DFT results

LaTa<sub>3</sub>O<sub>9</sub> in #11 by r2SCAN → unit cell volume 342.4 Å³, number of atoms in the cell 26
K<sub>2</sub>PbAs<sub>2</sub> in #72 by PBE → unit cell volume (Z = 4) 736.3 Å³
In<sub>3</sub>AlGa<sub>2</sub>N<sub>6</sub> in #157 by r2SCAN → unit cell volume (Z = 1) 159.2 Å³, volume per atom 13.27 Å³
Nb2MoB2 in P4/mbm by r2SCAN → unit cell volume 122.2 Å³, number of atoms in the cell 10
MnFe<sub>2</sub>Rh in #139 by PBEsol (remark: doubtful: the run may have ended in a false, metastable or unconverged electronic or spin state) → unit cell volume (Z = 2) 87.61 Å³, volume per atom 10.95 Å³
ZrTiSnC in P-3m1 by r2SCAN → unit cell volume (Z = 2) 131.8 Å³, volume per atom 16.47 Å³
SiC in #156 by AM05 → unit cell volume (Z = 5) 103.3 Å³
TaNb<sub>3</sub>AsP<sub>3</sub> in #8 by r2SCAN → unit cell volume 260.6 Å³, number of formula units Z 2
CaSWO<sub>6</sub> in #143 by PBEsol → unit cell volume 120.2 Å³, number of atoms in the cell 9, volume per atom 13.36 Å³
antiperovskite Ca<sub>3</sub>PbO in #221 by WC → unit cell volume 111.1 Å³, number of atoms in the cell 5
La<sub>2</sub>PbSnO<sub>6</sub> in #146 by vdW-DF → unit cell volume (hexagonal axes) 527.4 Å³, number of atoms in the cell 30, volume per atom 17.58 Å³
hexagonal ZrO in P-62m by r2SCAN → unit cell volume (6 atoms) 77.22 Å³
ilmenite-type LiNbO<sub>3</sub> in #148 by WC → unit cell volume (hexagonal axes, 30 atoms) 333.6 Å³, volume per atom 11.12 Å³
AsGa2Al2N5 in R3m by TM → unit cell volume (hexagonal axes) 352.5 Å³, number of atoms in the cell 30
NiSnV<sub>2</sub>O<sub>8</sub> in #12 by LDA → unit cell volume (Z = 2) 283.1 Å³, volume per atom 11.80 Å³
Ti6MoFe in Pm-3 by HSE06 → unit cell volume (Z = 1) 122.7 Å³, volume per atom 15.33 Å³